First-principles data

crystal & symmetry & case & functional & calculated band gap [eV] \\
\hline
Sn$_{3}$Zr$_{12}$NiO$_{32}$ & Fmm2, orthorhombic & NM calculation & DFT (r2SCAN) & 1.64 \\
C$_{10}$H$_{12}$N$_{4}$O$_{3}$ & P2$_{1}$, monoclinic & - & hybrid DFT (HSE06) & 4.15 \\
Tl2ZrO3 & P21/m & - & hybrid DFT (HSE06) & 2.80 \\
CuBaSbSe$_{3}$ & P2$_{1}$/m, monoclinic & - & hybrid DFT (HSE06) & 1.42 \\